First-principles data

Experiment gives Mg3BeAl8O16 (P63mc) a density of 3.61 g/cm³ (taaffeite, mean specific gravity of gem material). Mg3BeAl8O16 in P63mc was studied in r2SCAN, where its convex hull distance ΔE_hull equals 0.0 meV atom⁻¹, its E_coh equals 6.22 eV per atom and its density equals 3.59 g/cm^3.
orthorhombic CsAuO2 in Cmcm was studied in r2SCAN, where its convex hull distance ΔE_hull equals 0.0 meV atom⁻¹, its E_coh equals 3.34 eV per atom, its density equals 6.09 g/cm^3 and its spin-orbit-corrected formation energy per atom equals -0.924 eV per atom.
monoclinic Na2AgPdO4 in P2/m was studied in r2SCAN, where its convex hull distance ΔE_hull equals 40 meV atom⁻¹, its E_coh equals 3.50 eV per atom and its density equals 5.60 g/cm^3.
monoclinic CdAsBr in P2_1/m was studied in r2SCAN+rVV10, where its convex hull distance ΔE_hull equals 85 meV atom⁻¹, its E_coh equals 2.47 eV per atom and its density equals 5.16 g/cm^3.
Within r2SCAN, rhombohedral Pr6MoO12 in R-3 (remark: 4f levels left out) is found to have a convex hull distance ΔE_hull of 14 meV atom⁻¹ and a density of 6.35 g/cm^3.
tetragonal RbTlIBr in P4/mmm was studied in r2SCAN+rVV10, where its convex hull distance ΔE_hull equals 59 meV atom⁻¹, its E_coh equals 2.82 eV per atom, its density equals 4.91 g/cm^3 and its spin-orbit-corrected formation energy per atom equals -1.247 eV per atom.
Within r2SCAN+rVV10, KLi3Ca4Cl12 in Im-3 is found to have a convex hull distance ΔE_hull of 52 meV atom⁻¹, an E_coh of 4.03 eV per atom and a density of 2.15 g/cm^3.
Experimentally, PbGa2S4 (Fddd) has a density of 4.8 g/cm³ (orthorhombic). orthorhombic PbGa2S4 in Fddd was studied in r2SCAN, where its convex hull distance ΔE_hull equals 0.0 meV atom⁻¹, its E_coh equals 3.72 eV per atom, its density equals 4.81 g/cm^3 and its spin-orbit-corrected formation energy per atom equals -0.776 eV per atom.
monoclinic PdP2O6 in C2/c was studied in r2SCAN, where its convex hull distance ΔE_hull equals 29 meV atom⁻¹, its E_coh equals 4.94 eV per atom and its density equals 3.58 g/cm^3.
Within r2SCAN, monoclinic LaTaON2 in P2_1/c is found to have a convex hull distance ΔE_hull of 0.0 meV atom⁻¹, an E_coh of 7.11 eV per atom, a density of 9.16 g/cm^3 and a spin-orbit-corrected formation energy per atom of -2.246 eV per atom.
monoclinic ZrVO4 in C2/m was studied in r2SCAN+U, where its convex hull distance ΔE_hull equals 56 meV atom⁻¹ and its density equals 4.34 g/cm^3.
triclinic Rb2KWCl8 in P-1 was studied in r2SCAN+U+rVV10, where its convex hull distance ΔE_hull equals 83 meV atom⁻¹ and its density equals 3.14 g/cm^3.
monoclinic CsRbGeTe3 in C2/m was studied in r2SCAN+rVV10, where its convex hull distance ΔE_hull equals 23 meV atom⁻¹, its E_coh equals 2.97 eV per atom, its density equals 4.38 g/cm^3 and its spin-orbit-corrected formation energy per atom equals -0.775 eV per atom.
Within r2SCAN+rVV10, rhombohedral K2ICl in R-3m is found to have a convex hull distance ΔE_hull of 18 meV atom⁻¹, an E_coh of 3.13 eV per atom, a density of 2.76 g/cm^3 and a spin-orbit-corrected formation energy per atom of -1.965 eV per atom.
K2SrNp2O7 in I4/mmm was studied in r2SCAN, where its convex hull distance ΔE_hull equals 60 meV atom⁻¹, its E_coh equals 5.63 eV per atom, its density equals 6.14 g/cm^3 and its spin-orbit-corrected formation energy per atom equals -2.979 eV per atom.
Within r2SCAN, hexagonal LiAcOsH6 in P-6m2 is found to have a convex hull distance ΔE_hull of 66 meV atom⁻¹, an E_coh of 3.48 eV per atom, a density of 7.67 g/cm^3 and a spin-orbit-corrected formation energy per atom of -0.455 eV per atom.
Within r2SCAN+rVV10, GeBrCl in P-1 is found to have a convex hull distance ΔE_hull of 25 meV atom⁻¹, an E_coh of 3.02 eV per atom and a density of 3.67 g/cm^3.
Within r2SCAN+U, AgCu6VMo5O24 in P1 is found to have a convex hull distance ΔE_hull of 12 meV atom⁻¹ and a density of 4.50 g/cm^3.
Na2HfGeTe4 in P2/m was studied in r2SCAN+rVV10, where its convex hull distance ΔE_hull equals 22 meV atom⁻¹, its E_coh equals 3.70 eV per atom, its density equals 5.88 g/cm^3 and its spin-orbit-corrected formation energy per atom equals -0.811 eV per atom.
InGaWO6 in P-31c was studied in r2SCAN, where its convex hull distance ΔE_hull equals 42 meV atom⁻¹, its E_coh equals 5.44 eV per atom, its density equals 7.54 g/cm^3 and its spin-orbit-corrected formation energy per atom equals -2.074 eV per atom.
Li2PuMo2O10 in P-1 was studied in r2SCAN, where its convex hull distance ΔE_hull equals 0.0 meV atom⁻¹, its E_coh equals 5.44 eV per atom, its density equals 4.49 g/cm^3 and its spin-orbit-corrected formation energy per atom equals -2.390 eV per atom.
Within r2SCAN+U+rVV10, trigonal KPuVBr6 in P-31c is found to have a convex hull distance ΔE_hull of 50 meV atom⁻¹, a density of 4.44 g/cm^3 and a spin-orbit-corrected formation energy per atom of -1.662 eV per atom.
monoclinic K2WCl2F4 in C2/m was studied in r2SCAN+U, where its convex hull distance ΔE_hull equals 0.0 meV atom⁻¹ and its density equals 3.80 g/cm^3.
Within r2SCAN, LiLaPaN3 in Cmcm is found to have a convex hull distance ΔE_hull of 38 meV atom⁻¹, an E_coh of 5.92 eV per atom, a density of 8.06 g/cm^3 and a spin-orbit-corrected formation energy per atom of -1.560 eV per atom.
Within r2SCAN, orthorhombic Rb3OsO5 in Cmcm is found to have a convex hull distance ΔE_hull of 0.0 meV atom⁻¹, an E_coh of 4.30 eV per atom, a density of 5.12 g/cm^3 and a spin-orbit-corrected formation energy per atom of -1.575 eV per atom.
Within r2SCAN, monoclinic K2CaAs2O7 in P2_1/c is found to have a convex hull distance ΔE_hull of 0.0 meV atom⁻¹, an E_coh of 4.52 eV per atom and a density of 3.34 g/cm^3.
K2BaNpO5 in Immm was studied in r2SCAN+U, where its convex hull distance ΔE_hull equals 13 meV atom⁻¹ and its density equals 5.40 g/cm^3.
Within r2SCAN, orthorhombic SrBiCuS3 in Cmcm is found to have a convex hull distance ΔE_hull of 17 meV atom⁻¹, an E_coh of 3.86 eV per atom, a density of 5.56 g/cm^3 and a spin-orbit-corrected formation energy per atom of -0.989 eV per atom.
monoclinic K2MoO2S2 in C2/c was studied in r2SCAN+rVV10, where its convex hull distance ΔE_hull equals 0.0 meV atom⁻¹, its E_coh equals 4.53 eV per atom and its density equals 2.86 g/cm^3.
Within r2SCAN, orthorhombic PrC6N9 in Cmcm (remark: 4f levels left out) is found to have a convex hull distance ΔE_hull of 277 meV atom⁻¹ and a density of 2.38 g/cm^3.
Within r2SCAN+U, monoclinic CeGdCl3 in C2/m is found to have a convex hull distance ΔE_hull of 50 meV atom⁻¹ and a density of 4.65 g/cm^3.
Na4Pt3RhO8 in C2/m was studied in r2SCAN, where its convex hull distance ΔE_hull equals 78 meV atom⁻¹, its E_coh equals 4.23 eV per atom, its density equals 7.77 g/cm^3, its spin-orbit-corrected formation energy per atom equals -1.137 eV per atom and its cohesive energy with SOC equals 4.12 eV per atom.